Simulation summary

Calculations on hexagonal AlZn₂Pt [P6₃/mmc] with r2SCAN yield an E_hull of 37 meV/atom, an atomization energy per atom of 3.63 eV/atom, a DOS at the Fermi level of 0.21 per eV per atom, a Sommerfeld constant without mass enhancement of 2.00 mJ/(mol K²), a mass per unit volume of 9.48 g/cc and a formation energy with SOC of -0.571 eV/atom.